At the r²SCAN with spin–orbit coupling level, SrIn2P2 in P6_3/mmc, hexagonal (remark: The undoped crystal's own electrons and holes change the coefficient by 10 μV/K or more up to 10¹⁸ per cm³ at 900 K, and the second set's often at heavier doping and lower temperature too. Those values hang on the gap, and on giving electrons and holes the same relaxation time. r2SCAN usually makes a gap too narrow. HSE06 gives these bands a gap of 1.03 eV) shows an undoped electrical conductivity over relaxation time at 600 K of 0.00091 ×10¹⁸ per Ω m s and an undoped electrical conductivity over relaxation time at 900 K of 0.029 ×10¹⁸ per Ω m s.
According to r²SCAN with spin–orbit coupling, As2Se2S in C2/m, monoclinic (remark: The undoped crystal's own electrons and holes change the coefficient by 10 μV/K or more up to 10¹⁹ per cm³ at 900 K, and the second set's often at heavier doping and lower temperature too. Those values hang on the gap, and on giving electrons and holes the same relaxation time. r2SCAN usually makes a gap too narrow. HSE06 gives these bands a gap of 1.18 eV) has an undoped electrical conductivity over relaxation time at 600 K of 0.0018 ×10¹⁸ per Ω m s and an undoped electrical conductivity over relaxation time at 900 K of 0.056 ×10¹⁸ per Ω m s.
According to r²SCAN with spin–orbit coupling, Ag2BeSnS4 in I-4, tetragonal has an undoped electrical conductivity over relaxation time at 900 K of 0.0018 ×10¹⁸ per Ω m s.
At the HSE06 with spin–orbit coupling level, CuPtGaO4 in Imma, orthorhombic shows an undoped electrical conductivity over relaxation time at 900 K of 0.0018 ×10¹⁸ per Ω m s.